With r2SCAN+U, we obtain for CdMnO3 (Pnma) a mass density of 6.94 g/cm^3 and a formation energy with respect to competing phases of 83 meV/atom.

With PBE, we obtain for cesium orthoborate (Cs3BO3) (P-1) (spin polarization neglected) an atomic volume of 26.3 Å³/atom.

Calculations on scheelite-type barium tungsten oxide (I41/a) (temperature: 300) with Boltzmann equation in PET-MAD, on a structure that the potential relaxed and DFT didn't yield a coherence (tunnelling) conductivity normalised to total κL at 300 K (BTE, MLIP force constants) of 9 %, a 4ph share of the total scattering rate of heat-carrying phonons at 300 K (phonon BTE with an ML potential) of 12 % and a phonon mean free path at 50% cumulative lattice thermal conductivity at 300 K (BTE, machine-learning potential) of 18.6 nm.

With LDA, we obtain for C49 HfSi2 (Cmcm) a D(E) averaged from about 0.2 eV below to about 0.2 eV above EF of 0.229 states/eV per atom.